Calculated properties

Formula & Symmetry & Functional & Remark & Result \\
\hline
Al$_{3}$B$_{3}$N$_{4}$P$_{2}$ & P3m1 & r2SCAN+rVV10 & - & conventional cell volume (12 atoms) 126.7 Å³ \\
CuPt-ordered InGaSb$_{2}$ & R3m & LDA & - & unit cell volume (hexagonal axes) 368.9 Å³; number of formula units Z 3 \\
Be$_{2}$Si$_{2}$PAs$_{3}$ & C2 & TPSS & - & volume of the conventional unit cell (16 atoms) 297.3 Å³ \\
GaBAsSb & R3m & PET-OMAD-S (machine-learned potential) & - & cell volume V (hexagonal axes) 242.3 Å³; number of atoms in the cell 12 \\
MgCd$_{3}$S$_{4}$ & P$\bar{4}$3m & r²SCAN & - & unit-cell volume 197.4 Å³; number of atoms in the cell 8 \\
NiLi$_{2}$CuO$_{4}$ & P2/m & PBEsol & doubtful & volume of the unit cell (8 atoms) 68.36 Å³; volume per atom 8.544 Å³ \\
TiIrAl$_{2}$ & I4/mmm & PBE & - & volume of the conventional unit cell 118.2 Å³; number of formula units Z 2 \\
Sn$_{2}$O & P$\bar{3}$m1 & MS-B86bl & - & conventional cell volume (3 atoms) 57.56 Å³ \\
SiGe & Pmm2 & GFN1-xTB (tight binding) & - & unit cell volume 277.1 Å³; number of formula units Z 6; volume per atom 23.09 Å³ \\
Pt$_{2}$In$_{3}$ & P$\bar{3}$m1 & PBE & - & unit cell volume (Z = 1) 103.8 Å³ \\
TiSnS$_{3}$Se & P3m1 & PBE+D3(BJ) & - & cell volume (Z = 1) 126.7 Å³ \\
RbNaLiAs & R3m & r²SCAN & - & cell volume (hexagonal axes, 12 atoms) 365.7 Å³ \\
Rb$_{2}$Cd$_{2}$Te$_{2}$S & C2/m & r2SCAN+rVV10 & - & unit cell volume (Z = 2) 481.0 Å³ \\
MnCr$_{4}$Ir$_{4}$ & Imm2 & MACE-MPA-0 (machine-learned potential) & not the ground state & unit cell volume 238.1 Å³; number of atoms in the cell 18 \\
K$_{2}$TaNbO$_{6}$ & Pm & PBEsol & - & volume of the conventional unit cell 127.4 Å³; number of formula units Z 1; volume per atom 12.74 Å³ \\
SmTeBr & Pnma & r²SCAN & - & volume of the conventional unit cell 342.4 Å³; number of atoms in the cell 12; volume per atom 28.53 Å³ \\